formula, symmetry, theory, unit cell volume [Å³], number of formula units Z
Cs2LiBiCl6, Fm-3m, PBEsol, 1154, 4